First-principles data

crystal & space group & functional & result \\
\hline
Y$_{4}$BiSe$_{2}$ (yttrium bismuth selenide) & Cmcm & r2SCAN+rVV10 & Fermi-level density of states g(E$_{F}$) in the presence of SOC 0.45 per eV per atom \\
Hf$_{2}$Ir$_{3}$Si (hafnium iridium silicide) & R$\bar{3}$m & r2SCAN meta-GGA & Fermi-level density of states g(E$_{F}$) in the presence of SOC 0.47 per eV per atom; atomization energy per atom with SOC 6.96 eV atom⁻¹ \\
La2TiAu3Al4 & P-4m2 & r2SCAN meta-GGA & Fermi-level density of states g(E$_{F}$) in the presence of SOC 0.61 per eV per atom \\
Ti-V-Ir compound TiV$_{2}$Ir & P4$_{2}$/mmc & r2SCAN meta-GGA & Fermi-level density of states g(E$_{F}$) in the presence of SOC 0.64 per eV per atom; atomization energy per atom with SOC 5.65 eV atom⁻¹ \\
Rh-Pt-Au-In compound RhPtAuIn & Pmmm & r2SCAN meta-GGA & Fermi-level density of states g(E$_{F}$) in the presence of SOC 0.79 per eV per atom \\
Ba2Zn2Ga2Cr7Sn2O22 & P-3m1 & r2SCAN+U & Fermi-level density of states g(E$_{F}$) in the presence of SOC 0.23 per eV per atom \\
Mg$_{3}$Pt$_{2}$Ge$_{3}$ (magnesium platinum germanide) & Cmcm & r2SCAN meta-GGA & Fermi-level density of states g(E$_{F}$) in the presence of SOC 0.28 per eV per atom \\
Ca-Au-In compound Ca$_{2}$AuIn$_{7}$ & P$\bar{4}$m2 & r2SCAN meta-GGA & Fermi-level density of states g(E$_{F}$) in the presence of SOC 0.20 per eV per atom \\
La-Cu-Au compound La$_{3}$Cu$_{2}$Au & P$\bar{3}$m1 & r2SCAN meta-GGA & Fermi-level density of states g(E$_{F}$) in the presence of SOC 0.73 per eV per atom \\